Compound & Symmetry & Method & Remark & Result \\
\hline
Co3Al4 & R-3m & r2SCAN+rVV10 & - & unit cell volume (hexagonal axes, 21 atoms) 264.7 Å³ \\
C₇H₁₁ClN₂OS & C2 & r2SCAN+rVV10 & - & unit-cell volume (92 atoms) 924.6 Å³; volume per atom 10.05 Å³ \\
Ta₄OsC₃ & P6₃/mmc & r²SCAN & - & unit cell volume 200.0 Å³; number of formula units Z 2; volume per atom 12.50 Å³ \\
CsCl-type AuLu & - & SevenNet-l3i5 (machine-learned potential) & - & volume of the unit cell 44.11 Å³; number of formula units Z 1 \\
MnPd₂Co₃ & C2/m & MACE-MPA-0 (machine-learned potential) & - & unit cell volume 155.8 Å³; number of formula units Z 2 \\
MnNi5Zn6 & Immm & PBEsol & - & unit cell volume (24 atoms) 281.8 Å³ \\
SbAsS₃ & P2₁/c & r²SCAN & - & cell volume 542.4 Å³; number of atoms in the cell 20 \\
lithium zinc vanadate (LiZnVO₄) & R3 & r2SCAN+U & - & unit cell volume (hexagonal axes) 1633 Å³; number of atoms in the cell 126; volume per atom 12.96 Å³ \\
Ba₃Lu₂S₆ & I4/mmm & r2SCAN-L & - & cell volume (22 atoms) 640.1 Å³ \\
Rh2Sn6Ge & Pmmn & r²SCAN & - & cell volume V (72 atoms) 1674 Å³ \\
Ru₂Pd₄NiPtGe₄ & I-42m & PBEsol & - & cell volume (24 atoms) 354.8 Å³ \\
Ti4VBi2 & I4/mcm & r²SCAN & - & unit-cell volume (28 atoms) 574.3 Å³ \\
CO₁₄ & R-3m & rVV10 & doubtful: two programs disagree under rVV10 & cell volume (hexagonal axes) 561.7 Å³; number of atoms in the cell 45 \\
Zn2Sn2S3Se & R3m & PBEsol & - & cell volume V (hexagonal axes, 24 atoms) 550.8 Å³ \\
cerium(III) vanadium(III) oxide (CeVO₃) & Pm-3m & PET-OMat-S (machine-learned potential) & - & cell volume 60.90 Å³; number of formula units Z 1 \\
Mn2ZrSe4 & Cmmm & r²SCAN & - & unit cell volume 319.6 Å³; number of formula units Z 2 \\